With r2SCAN, we obtain for MoCo2Zn2 (space group Cmmm) a molybdenum 4d density of states at the Fermi energy per eV per molybdenum atom of 0.59, a cobalt 3d density of states at the Fermi energy per eV per cobalt atom of 0.59 and a zinc 3d density of states at the Fermi energy per eV per zinc atom of 0.009.